DFT results

NaLiBi (space group P-62m), (11-21) surface plane / r2SCAN+rVV10 / γ_surf: 0.47 J/m^2
Ba5Si2N6 (space group C2/c) / r2SCAN meta-GGA / hole effective mass mh* at 21° from [100]: 1.5 m0 / hole effective mass along [010]: 2.0 m0 / m*h (9° off [101]): 5.2 m0
Ti (space group P6/mmm), +1.5% uniaxial strain along [0001], other dimensions held / r2SCAN meta-GGA (remark: without LO-TO splitting) / maximum zone-center phonon frequency (no LO-TO splitting): 229 cm^-1
cubic strontium zirconate (100)/cubic gallium arsenide (100) heterojunction, lattice match 2 / r2SCAN+rVV10 with HSE06 band edges / valence band lineup (SrZrO3 measured from GaAs): -2.14 eV / conduction band lineup (SrZrO3 measured from GaAs): 1.40 eV
D024 TiPd3 (space group P63/mmc) / r2SCAN meta-GGA / optical reflectivity R at 450 nm: 63 % / optical reflectivity R at 550 nm: 66 % / optical reflectivity R at 633 nm: 68 % / optical reflectivity R at 650 nm: 66 %
Ga2(HPO3)3 (space group P63/m), at T = 600 K / r2SCAN meta-GGA / κL along a: 1.0 W m-1 K-1 / lattice thermal conductivity κl in the b direction: 1.0 W m-1 K-1 / κL along c: 2.8 W m-1 K-1
TlY(SeO4)2 (space group C2/m) / HSE06 hybrid DFT / calculated minimum direct band gap: 5.75 eV / calculated electronic band gap Eg with SOC included: 5.49 eV / calculated lowest direct energy gap with spin–orbit effects: 5.69 eV
Sc3Ni4Ge4 (space group Immm) / r2SCAN+rVV10 / mass density: 6.74 g/cm3 / formation energy with respect to competing phases: -23 meV per atom / crystal binding energy relative to isolated atoms: 5.19 eV per atom / Fermi-level density of states: 0.45 per eV per atom
Pt (space group R-3m) / r2SCAN meta-GGA / avg. Im ε_inter for λ from 800 to 2500 nm: 60
LaYMg14 (space group P-6m2) / r2SCAN meta-GGA / 400–700 nm absorption cross section per volume of a sphere in water in the small-particle limit: 16 μm²/μm³ / 700–1350 nm absorption cross section per volume of a sphere in water in the small-particle limit: 2.6 μm²/μm³
In2SeS5 (space group P1) / rVV10 / K0: 22 GPa
Y2NbRh3 (space group R-3m) / r2SCAN meta-GGA / intraband plasma frequency: 4.89 eV / rms Fermi velocity ⟨v_F²⟩^(1/2): 6.04 ×10⁵ m/s / interconnect figure of merit ρλ: 12.7 ×10⁻¹⁶ Ω m² / lowest plasma frequency ωp: 4.75 eV / ωp,max: 5.17 eV / best-axis ρλ: 11.5 ×10⁻¹⁶ Ω m²
C11H19N3O6 (space group P-1) / r2SCAN+rVV10 / me* (DOS): 12 m0 / electron effective density of states (Nc) at 300 K: 9.8e+20 per cm³ / energy distance from the lowest conduction band to the next: 0.01 eV / mh: 29 m0 / density-of-states mass md* for holes: 14 m0 / Nv at 300 K: 1.3e+21 per cm³
Al2GeSe (space group I-42d), Ge_i, growth conditions giving the lowest defect formation energy / r2SCAN with HSE06 band edges / defect formation energy ΔHD,q (q = +3, EF = EV): 1.54 eV / defect formation energy ΔHD,q (q = +2, EF = EV): 1.20 eV / defect formation energy ΔHD,q (q = +1, EF = EV): 1.93 eV / defect formation energy ΔHD,q (q = 0, EF = EV): 2.95 eV / defect formation energy ΔHD,q (q = -1, EF = EV): 4.76 eV / defect formation energy ΔHD,q (q = -2, EF = EV): 6.27 eV
InSb5Se4Te5 (space group Cm) / TASK (remark: doubtful) / me*: 0.49 m0
Mn3Cu2Zn3 (space group Immm) / DFT-LDA / total magnetic moment per atom: 1.21 μB per atom